At the r²SCAN+rVV10 level, rhombohedral Br₁₂Mg₇S in R-3 shows an E_hull of 42 meV per atom, an atomisation energy per atom of 3.35 eV per atom and a ρ of 3.81 g/cc.